First-principles data

formula	symmetry	theory	result
TaWO₆	Fm3̄m	r2SCAN meta-GGA	electrons per atom (filled shells, Ta 5d) 2.2; band centre from the Fermi level (filled shells, Ta 5d) -3.77 eV; electrons per atom (filled shells, W 5d) 3.0; band centre from the Fermi level (filled shells, W 5d) -4.41 eV; electrons per atom (filled shells, O 2p) 4.8; band centre from the Fermi level (filled shells, O 2p) -2.54 eV
Ce₂Re₂Si₂C	C2/m	r2SCAN meta-GGA	electrons per atom (filled shells, Ce 5d) 2.3; band centre from the Fermi level (filled shells, Ce 5d) -2.64 eV; electrons per atom (filled shells, Ce 4f) 1.1; band centre from the Fermi level (filled shells, Ce 4f) -0.41 eV; electrons per atom (filled shells, Re 5d) 6.0; band centre from the Fermi level (filled shells, Re 5d) -2.81 eV
Pb2CdTeO6	C2/c	r2SCAN meta-GGA	electrons per atom (filled shells, Pb 6s) 1.9; band centre from the valence band top (filled shells, Pb 6s) -5.37 eV; electrons per atom (filled shells, Pb 6p) 1.0; band centre from the valence band top (filled shells, Pb 6p) -3.00 eV; electrons per atom (filled shells, Cd 4d) 9.9; band centre from the valence band top (filled shells, Cd 4d) -6.87 eV
Cs₂RbTlF₆	Fm3̄m	r2SCAN meta-GGA	electrons per atom (filled shells, Tl 6p) 0.6; band centre from the valence band top (filled shells, Tl 6p) -2.26 eV; electrons per atom (filled shells, F 2p) 5.7; band centre from the valence band top (filled shells, F 2p) -1.14 eV
LaPdAl₁₁	C2/m	r2SCAN meta-GGA	electrons per atom (filled shells, Al 3p) 2.1; band centre from the Fermi level (filled shells, Al 3p) -4.25 eV
Sc₂PtSe	Cmcm	r2SCAN meta-GGA	electrons per atom (filled shells, Sc 3d) 1.8; band centre from the Fermi level (filled shells, Sc 3d) -2.81 eV; electrons per atom (filled shells, Pt 5d) 9.0; band centre from the Fermi level (filled shells, Pt 5d) -3.62 eV; electrons per atom (filled shells, Se 4p) 4.8; band centre from the Fermi level (filled shells, Se 4p) -4.69 eV
BaHo₂NiO₅	Immm	r2SCAN+U	electrons per atom (filled shells, Ba 5p) 5.9; band centre from the valence band top (filled shells, Ba 5p) -11.86 eV; electrons per atom (filled shells, Ho 5d) 1.3; band centre from the valence band top (filled shells, Ho 5d) -3.17 eV; electrons per atom (filled shells, Ni 3d) 8.2; band centre from the valence band top (filled shells, Ni 3d) -2.95 eV
Y3SnTe2	C2/c	r2SCAN+rVV10	electrons per atom (filled shells, Y 4d) 2.1; band centre from the Fermi level (filled shells, Y 4d) -3.09 eV; electrons per atom (filled shells, Sn 5s) 1.4; band centre from the Fermi level (filled shells, Sn 5s) -7.69 eV; electrons per atom (filled shells, Sn 5p) 3.3; band centre from the Fermi level (filled shells, Sn 5p) -1.99 eV
In	R-3m	r2SCAN meta-GGA	electrons per atom (filled shells, In 5s) 1.2; band centre from the Fermi level (filled shells, In 5s) -4.97 eV; electrons per atom (filled shells, In 5p) 1.8; band centre from the Fermi level (filled shells, In 5p) -3.30 eV
NaMgPdCl6	C2/c	r2SCAN meta-GGA	electrons per atom (filled shells, Pd 4d) 8.4; band centre from the valence band top (filled shells, Pd 4d) -3.45 eV; electrons per atom (filled shells, Cl 3p) 5.5; band centre from the valence band top (filled shells, Cl 3p) -2.75 eV
Na₂Ni(NH₃)₂(NH₂)₄	I4/m	r2SCAN+rVV10	electrons per atom (filled shells, Ni 3d) 8.6; band centre from the valence band top (filled shells, Ni 3d) -0.89 eV; electrons per atom (filled shells, N 2p) 4.4; band centre from the valence band top (filled shells, N 2p) -5.19 eV; electrons per atom (filled shells, H 1s) 0.5; band centre from the valence band top (filled shells, H 1s) -7.60 eV
Rh₂IrZn₈	Immm	r2SCAN meta-GGA	electrons per atom (filled shells, Rh 4d) 8.9; band centre from the Fermi level (filled shells, Rh 4d) -2.34 eV; electrons per atom (filled shells, Ir 5d) 8.6; band centre from the Fermi level (filled shells, Ir 5d) -2.74 eV; electrons per atom (filled shells, Zn 3d) 10; band centre from the Fermi level (filled shells, Zn 3d) -7.42 eV